Calculated properties

DFT (r2SCAN) gives SrPt2Ga2 (P4/nmm, No. 129) (remark: elastically unstable) a second-order elastic constant C11 of 138 GPa, a second-order elastic constant C12 of 67.8 GPa, a second-order elastic constant C13 of 102 GPa, a second-order elastic constant C33 of 135 GPa, a second-order elastic constant C44 of 35.6 GPa and a second-order elastic constant C66 of -6.7 GPa.
optPBE-vdW predicts that SrSnZnSb2 (Cmc2_1, No. 36) has a D(E) averaged from about 0.2 eV below to about 0.2 eV above EF of 0.138 states/eV per atom.
hybrid DFT (HSE06) predicts that H-phase Ti2AlC (-1% uniaxial strain along [1-100]) has a volume of 14 Å^3/atom.
HSE06 + spin-orbit coupling predicts that electrons in Ca4(CN2)N2 (Pnma, No. 62) has a Seebeck coefficient α for a doping density of 1e+18/cm³ at 300 K of -416 uV/K, a Seebeck coefficient α for a doping density of 1e+19/cm³ at 300 K of -224 uV/K and a Seebeck coefficient α for a doping density of 1e+20/cm³ at 300 K of -78 uV/K.
DFT (r2SCAN) gives Mn4SSe2Te (Pmm2, No. 25) (at 2 GPa) a magnetic moment of 2.5 μB per atom.
DFT (r2SCAN) gives Rb2RhO4 (C2/m, No. 12) a formation energy per atom of -1.1 eV atom⁻¹.
r2SCAN+rVV10 predicts that MgInGaTe2Se2 (C2, No. 5) has a theoretical density of 4.93 g/cm3 and a cohesive energy of 3.29 eV atom⁻¹.
HISS+SOC gives SrPbSO6 (P312, No. 149) a minimum optical phonon frequency ω_min at the Γ point (imaginary modes negative) of 88.80 1/cm.
DFT (r2SCAN) gives CaTi(SO4)3 (R3c, No. 161) a highest electromechanical coupling k² in the thickness-shear mode of 0.5 %, a thin-film piezo coefficient e31f (max.) of 0.19 C/m² and a largest energy harvesting figure of merit e31,f²/ε of 0.33 GPa.
r2SCAN+rVV10 gives BiNi2Te3 (P-3m1, No. 164) an occupation n_5s per Te atom of 1.9, a band center ε_5s − EF of occupied Te states of -11.87 eV, an occupation n_5p per Te atom of 4.2 and a band center ε_5p − EF of occupied Te states of -3.70 eV.
r2SCAN+rVV10 gives a hexagonal SrPd5(0001)/cubic MgAg(111) junction an ideal work of separation of 3.19 J m-2, a shortest interatomic distance across the interface of 2.51 angstrom and a contact potential difference Φ(SrPd5) − Φ(MgAg) of 1.66 eV.
DFT (r2SCAN) predicts that Sr2NiPdAl4 (Amm2, No. 38) has a L* of 71, a CIELAB a* of 7, a CIE b* of 1 and a colour coordinate C* (CIELAB) of 7.
Measurements on Ce2Ni7 (P63/mmc) find a saturation moment per atom of 0.0289 μB (probably not fully saturated). DFT (r2SCAN) predicts that hexagonal Ce2Ni7 has a magnetic polarization J of 0.038 T and an electron spin polarisation at εF of -46 %.
DFT (r2SCAN) gives Nb2VIr9 (P4/mmm, No. 123) a bare conduction-electron plasma energy Ep of 5.21 eV, a minimum Drude plasma frequency over polarization directions of 4.87 eV, a total solar absorptance of an opaque surface of 36 %, a visible transmittance T_vis at a film thickness of 10 nm of 9 %, a hyperbolic bandwidth of 0.00 eV and an average interband ε₂ between 800 and 2500 nm of 40.
DFT (r2SCAN) predicts that Ge14Si17P (Pm) has an orbital-resolved DOS at EF for Ge 4s (eV⁻¹ per Ge atom) of 0.029, an orbital-resolved DOS at EF for Ge 4p (eV⁻¹ per Ge atom) of 0.047, an orbital-resolved DOS at EF for Si 3p (eV⁻¹ per Si atom) of 0.067 and an orbital-resolved DOS at EF for P 3p (eV⁻¹ per P atom) of 0.15.
hybrid DFT (HSE06) predicts that CuMgScSe3 (P2_1/m, No. 11) has a theoretical band-gap energy of 1.4 eV.
DFT (PBEsol) predicts that Mg2Rh3In (Cmmm) (-2.25% uniaxial strain along [100], other dimensions held) has a minimum optical phonon frequency ω_min at the Γ point (imaginary modes negative) of 87.11 1/cm.
DFT (r2SCAN) gives FeCo4Al3 (Im-3m, No. 229) (elements: metals) a formation energy of the most stable exchange antisite pair of 0.07 eV.
hybrid DFT (HSE06) gives EuOs4Sb12 (Im-3, No. 204) a theoretical band-gap energy of 0.3 eV.
r2SCAN+rVV10 predicts that C10H10N2S6 (P-1, No. 2) has a hole effective mass mh* at 8° from [100] of 1.3 m₀, an effective hole mass 9° away from the [1−11] direction of 3.6 m₀ and an effective hole mass 26° away from the [011] direction of 7.4 m₀.
r2SCAN+U predicts that Ba2La2Co4O11 (P2/m, No. 10) has an incompressibility K of 139 GPa.
a dielectric-dependent hybrid + spin-orbit coupling gives La0.5Y0.5Al0.25Sc0.75O3/BaxSr1−xTiO3 (x = 0.5) on Sr0.5Pb0.5TiO3(001) (remark: this method failed a lab check: barrier for electrons) a conduction band offset of Ba0.5Sr0.5TiO3 with respect to La0.5Y0.5Al0.25Sc0.75O3 of -2.84 eV.
DFT (r2SCAN) gives Ba2VH6 (Fm-3m, No. 225) an average electron effective mass of 0.92 m₀.
DFT (r2SCAN) predicts that Ti4SnSe8 (R-3m, No. 166) has an average volume of titanium atoms by Bader partitioning of 10.0 Å³, an average volume of tin atoms by Bader partitioning of 22.6 Å³ and an average volume of selenium atoms by Bader partitioning of 31.7 Å³.